{"formula": "CaPdF6", "sg": "R-3", "case": "at 300 K", "xc": "r²SCAN", "cubic forces at classical thermal displacements percent of harmonic": 17, "four phonon percent of heat carrying phonons scattering": 32, "tunnelling percent of conductivity": 20}
{"formula": "Ca2H3Br", "sg": "P-3m1", "xc": "HSE", "computed smallest direct gap [eV]": 2.860}